First-principles data

orthorhombic SnCd2O4 was studied in PBEsol, where its conventional cell volume (Z = 2) equals 177.0 Å³. Within PBEsol, Sc2Sn2SeTe4 (Cm) is found to have a conventional cell volume of 530.1 Å³ and a number of formula units Z of 2. Within PET-OMat-S (machine-learned potential), SnFe6Ge2Si3 (P3m1) is found to have a conventional cell volume of 169.2 Å³ and a number of atoms in the cell of 12. Within SevenNet-l3i5 (machine-learned potential), CO2 (Cc) is found to have a conventional cell volume of 196.5 Å³ and a number of atoms in the cell of 24. Within HSE06, CeHfN2 (R-3m) is found to have a conventional cell volume (hexagonal axes, 12 atoms) of 166.0 Å³. KBaP (F-43m) was studied in PET-MAD-S 1.6+D3(BJ) (machine-learned potential), where its conventional cell volume (12 atoms) equals 432.5 Å³. NbTiSi2As2 (P4mm) was studied in TM, where its conventional cell volume (6 atoms) equals 93.41 Å³. KNbO3 (Amm2) was studied in PBEsol, where its conventional cell volume equals 128.3 Å³ and its number of formula units Z equals 2. Within MACE-MPA-0 (machine-learned potential), TaHfSr2O6 (C2/m) is found to have a conventional cell volume of 273.0 Å³ and a number of formula units Z of 2. Within r2SCAN, Ni3Tl2Se4 (Fmmm) is found to have a conventional cell volume (36 atoms) of 816.5 Å³. Within PBEsol, PdRhLa4 (P4/mcc) is found to have a conventional cell volume (12 atoms) of 322.4 Å³ and a volume per atom of 26.87 Å³. Within PET-MAD-S 1.6 (machine-learned potential), SrNbF6 (Fm-3m) is found to have a conventional cell volume of 682.8 Å³ and a number of atoms in the cell of 32. palmierite-type V2Pb3O8 was studied in r2SCAN, where its conventional cell volume (hexagonal axes) equals 566.3 Å³ and its number of formula units Z equals 3. Within r2SCAN+rVV10, NbAuSe4 (P-1) is found to have a conventional cell volume (24 atoms) of 538.1 Å³. Bi2PtFeHf2 (I-42d) was studied in r2SCAN, where its conventional cell volume equals 505.4 Å³ and its number of atoms in the cell equals 24. Al4PAs2Sb (P-42m) was studied in GFN1-xTB (tight binding), where its conventional cell volume equals 179.0 Å³ and its number of atoms in the cell equals 8.